Calculated properties

formula, space group, functional, result
hexagonal Cd2AsI, "P-6m2, hexagonal", PBEsol, cell volume V 104.6 Å³; number of atoms in the cell 4
rhombohedral NaCrSe2, "R-3m, rhombohedral", SevenNet-0 (machine-learned potential), cell volume V (hexagonal axes) 253.1 Å³; number of formula units Z 3
hexagonal Bi2Ge3O9, "P6_3/m, hexagonal", HSEsol, cell volume V 411.6 Å³; number of atoms in the cell 28
Al5Sb3Te3, Pmm2, rMS-RPBEl, cell volume V 352.9 Å³; number of formula units Z 1